First-principles data

Al4GaP5 (space group I-4, tetragonal), +0.8% biaxial strain parallel to (001) by BEEF-vdW -> strain energy E_s 1.054 meV per atom, avg. in-plane stress (+ = tension) 1.027 GPa
AsMgNi2O6 (space group P1, triclinic) by r2SCAN+U -> Mg a-axis RMS displacement at 298 K 0.068 Å, root mean square displacement (RMSD) of Mg along the crystallographic b axis at 298 K 0.070 Å, r.m.s. amplitude of thermal vibration of Mg along the c-axis at T = 298 K 0.070 Å, Ni a-axis RMS displacement at 298 K 0.058 Å, root mean square displacement (RMSD) of Ni along the crystallographic b axis at 298 K 0.057 Å, r.m.s. amplitude of thermal vibration of Ni along the c-axis at T = 298 K 0.059 Å
Cl13F7Sb4 (space group P1, triclinic) by r2SCAN+D4 -> enthalpy of formation -1.45 eV atom⁻¹
PbHF3 (space group P21/m) by DFT-r2SCAN -> conduction-band effective mass along b 0.94 m_e, electron effective mass m_e* at 7° from a 0.95 m_e, electron mass 7° off the ab-plane normal 1.5 m_e